Computed values

Compound; System; Theory; Lowest zone-centre optic mode frequency (negative when imaginary) [cm-1]
tetragonal SrCuO₂; +2.25% [100] uniaxial strain; DFT (PBEsol); 144.8